Calculated properties

Mg4CuSe5 (space group I4/mmm) | GGA-PBE | unit cell volume: 412.0 Å³ | number of formula units Z: 2